DFT results

Crystal & Symmetry & Theory & Unit cell volume [Å³] & Number of atoms in the cell \\
\hline
tetragonal K₂RbH₂F & I4/mmm, tetragonal & DFT-PBEsol & 262.8 & 12 \\